Simulation summary

Calculations on TaNiRh [C2] with HSE06 (remark: doubtful: the cell and its end members may not have kept one structure) yield an excess enthalpy over a mechanical mixture of Immm TaRh2 and Immm TaNi2 of -73.60 meV/atom.